Simulation summary

Formula; Space group; Functional; Result
BaSrHfTiO6; No. 25; MACE-MPA-0 (machine-learned potential); "volume of the unit cell 137.7 Å³; number of atoms in the cell 10"
BeCdHgS3; No. 156; PET-OMat-S (machine-learned potential); "cell volume V 133.5 Å³; number of formula units Z 1; volume per atom 22.26 Å³"